We ran PBEsol on manganese disulphide (MnS2) in Fd-3m and found that its volume of the unit cell is 820.1 Å³ and its number of atoms in the cell is 48. We ran r2SCAN+D3(BJ)-ATM on Ca2Br3F in Pn-3m and found that its cell volume V (12 atoms) is 316.2 Å³ and its volume per atom is 26.35 Å³. We ran AM05 on ZnCd3Te3S in Cm and found that its cell volume is 484.7 Å³ and its number of atoms in the cell is 16. We ran PET-OMat-S (machine-learned potential) on CoPt3Si4 in Pm and found that its conventional cell volume is 115.0 Å³ and its number of atoms in the cell is 8. We ran PBEsol on IrPt3 in P4/mmm and found that its cell volume is 59.16 Å³ and its number of atoms in the cell is 4. We ran r2SCAN+rVV10 on TlSe-type thallium indium telluride and found that its volume of the conventional unit cell (Z = 4) is 527.4 Å³. When tantalum(V) chloride (TaCl5) in C2/m is calculated with PET-OMat (a learned potential that was trained on PBE), at its own relaxed structure and not DFT's, the volume of the conventional unit cell is 2486 Å³ and the number of atoms in the cell is 72. When Mg4Pd5Pt4 in I4/m is calculated with r2SCAN, the volume of the unit cell is 398.3 Å³ and the number of atoms in the cell is 26. We ran PBEsol on CaH4O2BrCl in Cm and found that its volume of the conventional unit cell (18 atoms) is 313.3 Å³. We ran r2SCAN on Mg3ZnIn in C2/m and found that its volume of the unit cell (Z = 4) is 414.0 Å³. We ran MACE-MPA-0 (machine-learned potential) on Ti3Co2IrRh3Al3 in Imm2 (remark: doubtful: it relaxed to a cell whose proportions differ from the given one's by over 8%) and found that its cell volume (24 atoms) is 329.5 Å³ and its volume per atom is 13.73 Å³. We ran r2SCAN on Ga5Si11As4 in Pm and found that its unit-cell volume is 426.4 Å³, its number of atoms in the cell is 20 and its volume per atom is 21.32 Å³. We ran r2SCAN on Ti4NbN4 in I4/m and found that its unit cell volume (Z = 2) is 191.7 Å³. When Cu3Au-type PtNi3 is calculated with rSCAN, the volume of the unit cell (Z = 1) is 47.47 Å³. When Ba2ScAuO6 in Fm-3m is calculated with PBEsol, the volume of the conventional unit cell (40 atoms) is 538.0 Å³. When Ta2NbCN2 in Amm2 is calculated with PET-OMat-S (machine-learned potential), the volume of the conventional unit cell (Z = 2) is 141.3 Å³ and the volume per atom is 11.77 Å³. We ran PBE on FePtSi4 in R-3m and found that its cell volume V (hexagonal axes, Z = 3) is 260.8 Å³. We ran r2SCAN on Cd3ZnS3Se in Pm and found that its unit-cell volume is 197.8 Å³ and its number of formula units Z is 1. When SnPbSi2O8 in Pmmm is calculated with MACE-MPA-0 (machine-learned potential), the unit cell volume is 132.0 Å³ and the number of formula units Z is 1. We ran r2SCAN+D4 on C22H18B2 in P2_1/c and found that its unit cell volume is 762.1 Å³, its number of formula units Z is 2 and its volume per atom is 9.073 Å³. We ran r2SCAN+rVV10 on Tl3Te4Br in P4/mmm and found that its unit cell volume is 278.5 Å³ and its number of formula units Z is 1. When Li2RuTaO6 in Pc is calculated with r2SCAN, the volume of the conventional unit cell is 201.8 Å³, the number of formula units Z is 2 and the volume per atom is 10.09 Å³. We ran MACE-MPA-0 (machine-learned potential) on Ti3MoSi2 in Fmm2 and found that its unit cell volume is 360.4 Å³ and its number of formula units Z is 4. We ran r2SCAN+U on PtCrO4 in Cmmm and found that its cell volume (12 atoms) is 123.1 Å³. When MgCdZn2Te3S in Cm is calculated with PBEsol, the volume of the conventional unit cell (16 atoms) is 449.7 Å³. We ran MACE-MPA-0+D3(BJ) (machine-learned potential) on YAlO2S in P4mm and found that its unit-cell volume is 72.05 Å³, its number of formula units Z is 1 and its volume per atom is 14.41 Å³. When ThPt2Si2 in P4/nmm is calculated with r2SCAN, the conventional cell volume (Z = 2) is 179.3 Å³ and the volume per atom is 17.93 Å³. When Ca4InSnGe4 in P4/m is calculated with PBEsol, the cell volume (10 atoms) is 235.5 Å³. When BaAg3Ga in I4mm is calculated with r2SCAN, the volume of the conventional unit cell (Z = 2) is 241.0 Å³ and the volume per atom is 24.10 Å³. When GaSF in P3m1 is calculated with vdW-DF-cx, the unit cell volume is 58.56 Å³ and the number of formula units Z is 1. We ran r2SCAN+U on Sr2Cu3O5 in Cmmm and found that its conventional cell volume is 263.8 Å³ and its number of atoms in the cell is 20. We ran PBEsol on L12 TiPt3 and found that its unit cell volume is 59.30 Å³ and its number of formula units Z is 1.